Simulation summary

Crystal	Space group	Theory	Result
SnSi3Ge4	Amm2	MS2	conventional cell volume 367.7 Å³; number of atoms in the cell 16; volume per atom 22.98 Å³
Ag3AsO4	P-43n	SevenNet-0 (machine-learned potential)	conventional cell volume 243.8 Å³; number of formula units Z 2
TiSnO4	Pmn2_1	rigid-ion Morse (force field)	conventional cell volume 134.5 Å³; number of formula units Z 2; volume per atom 11.21 Å³
trigonal Te	P3121	PET-OMat-S+D3(BJ) (machine-learned potential)	conventional cell volume (3 atoms) 98.20 Å³
BaAuZn2Ga	I4mm	DFT (r2SCAN)	conventional cell volume 222.3 Å³; number of formula units Z 2; volume per atom 22.23 Å³
RaI2	Fm-3m	DFT (r2SCAN)	conventional cell volume 613.9 Å³; number of atoms in the cell 12; volume per atom 51.16 Å³
TiVC2	R-3m	DFT-PBE	conventional cell volume (hexagonal axes) 229.3 Å³; number of formula units Z 6; volume per atom 9.553 Å³
CdTe	R3m	r²SCAN+D4	conventional cell volume (hexagonal axes) 626.8 Å³; number of formula units Z 9
Sn2HfTiO6	I4mm	PET-OMat-S (machine-learned potential)	conventional cell volume (20 atoms) 281.0 Å³
CdNpO4	Cmmm	DFT (r2SCAN)	conventional cell volume 168.5 Å³; number of formula units Z 2; volume per atom 14.04 Å³
BiHf17Sn6O48	C2	DFT (r2SCAN)	conventional cell volume (Z = 4) 3528 Å³
AlGeTe	P-3m1	r²SCAN+rVV10	conventional cell volume (12 atoms) 337.6 Å³
LaFe2SiP	I4mm	r²SCAN+rVV10	conventional cell volume 156.6 Å³; number of atoms in the cell 10
MgScAuCu	F-43m	BEEF-vdW	conventional cell volume (Z = 4) 287.6 Å³
MgCd2Se2Te	Imm2	PET-OMAD-S (machine-learned potential)	conventional cell volume 354.5 Å³; number of formula units Z 2
VMnB	P-62m	DFT (r2SCAN)	conventional cell volume (Z = 3) 84.78 Å³
Ta2Ge	I4/mcm	DFT (r2SCAN)	conventional cell volume 200.8 Å³; number of formula units Z 4; volume per atom 16.73 Å³
hexagonal ZnSe	-	DFT-PBEsol	conventional cell volume 89.45 Å³; number of atoms in the cell 4
KNaH2Te2	Pm	DFT-PBE	conventional cell volume 174.2 Å³; number of formula units Z 1
Pb2SiGeC2	P3m1	hybrid DFT (HSE06)	conventional cell volume (6 atoms) 113.6 Å³
HgZn4Te5	R3m	MACE-MPA-0 (machine-learned potential)	conventional cell volume (hexagonal axes, 30 atoms) 935.7 Å³
Ni4Pt4Ga	I4/mmm	DFT (r2SCAN)	conventional cell volume (Z = 2) 235.4 Å³
TlBa2NbO6	Fm-3m	hybrid DFT (HSE06)	conventional cell volume (Z = 4) 592.4 Å³
AlBAs2	R3m	SevenNet-l3i5 (machine-learned potential)	conventional cell volume (hexagonal axes, Z = 3) 226.9 Å³; volume per atom 18.91 Å³